Simulation summary

According to DFT (PBEsol), Sn₆SiC₅ (Cm) has a cell volume (Z = 2) of 435.4 Å³.
According to DFT (r2SCAN), Sc₈Te (I4/mmm) has a cell volume of 432.9 Å³ and a number of formula units Z of 2.
At the PET-OMat-S (machine-learned potential) level, Cu₃P (Pm-3m) shows a cell volume (4 atoms) of 82.83 Å³.
According to DFT (PBEsol), orthorhombic ErCrO₃ has a cell volume V of 212.1 Å³ and a number of formula units Z of 4.
At the r2SCAN-L level, B27 TiSi shows a unit cell volume (Z = 4) of 117.9 Å³.
At the r2SCAN+D4 level, Ba₂SeS₂ (Cmc2₁) shows a volume of the unit cell of 604.8 Å³ and a number of atoms in the cell of 20.
At the PET-OMat-S (machine-learned potential) level, Ru₃Al (Immm) shows a unit cell volume (8 atoms) of 110.0 Å³ and a volume per atom of 13.75 Å³.
According to DFT (r2SCAN), GaAlS₂Se (Cm) has a volume of the unit cell (Z = 2) of 231.4 Å³ and a volume per atom of 23.14 Å³.